optB86b-vdW predicts that trigonal HfV3Pb2C2 (P3m1, trigonal) (remark: doubtful: it includes the strain energy of another functional's geometry) has a formation energy of -0.32 eV/atom.

TM predicts that trigonal CdPtF6 (P-31c, trigonal) (remark: doubtful: it includes the strain energy of another functional's geometry) has a formation energy of -1.74 eV/atom.

r²SCAN+rVV10 predicts that monoclinic Fr2AmCl8 (C2/m, monoclinic) has a formation energy of -1.79 eV/atom.

PET-OMAD-S (machine-learned potential) predicts that tetragonal YGa5Al (P4/mmm, tetragonal) has a formation energy of -0.26 eV/atom.